Simulation summary

intermetallic RuAl (space group P4/mmm), with the lattice vectors of RuIr by DFT-PBEsol => ρ_0λ along c 5.695 10⁻¹⁶ Ω m²
CsCl-type MgPd (space group Pm-3m), +2% biaxial strain in the (001) plane, other dimensions held by DFT-r2SCAN => ρ_0λ along c 8.735 10⁻¹⁶ Ω m², average of the two in-plane principal stresses (tension taken as positive) 3.432 GPa
C15 HfW2 (space group Fd-3m), +1% uniaxial strain parallel to [111] by DFT-PBEsol => ρ_0λ along c 14.88 10⁻¹⁶ Ω m², strain energy 1.528 meV/atom, uniaxial tensile stress (negative in compression) 2.760 GPa
C15 ZrZn2, -2% uniaxial strain parallel to [001] by DFT-PBEsol => ρ_0λ along c 10.08 10⁻¹⁶ Ω m², strain energy 3.079 meV/atom, uniaxial tensile stress (negative in compression) -3.168 GPa
TiTaVC2 (space group R3m) by DFT-r2SCAN => ρ_0λ along c 22.14 10⁻¹⁶ Ω m²
HfMoSi4 (hafnium molybdenum silicide) (space group P4/mmm) by DFT-r2SCAN => ρ_0λ along c 29.82 10⁻¹⁶ Ω m²
fcc Ca, +2% (111) biaxial strain, out-of-plane dimension fixed by DFT-r2SCAN => ρ_0λ along c 11.90 10⁻¹⁶ Ω m², strain energy 4.687 meV/atom, average of the two in-plane principal stresses (tension taken as positive) 0.850 GPa
ZrMoC (zirconium molybdenum carbide) (space group I4_1md), with the lattice vectors of TiMoC by DFT-r2SCAN => ρ_0λ along c 28.33 10⁻¹⁶ Ω m²
RbS2 (rubidium sulfide) (space group I4/mmm) by DFT-PBEsol => ρ_0λ along c 9.703 10⁻¹⁶ Ω m²
IrRu5 (space group P-6m2) by DFT-r2SCAN => ρ_0λ along c 5.004 10⁻¹⁶ Ω m²
Ta2WCN2 (space group P3m1) by DFT-PBEsol (remark: doubtful) => ρ_0λ along c 118.6 10⁻¹⁶ Ω m²
intermetallic TiTaAg2 (space group P-6m2), with the lattice vectors of TiTaCu2 by DFT-PBEsol => ρ_0λ along c 12.45 10⁻¹⁶ Ω m²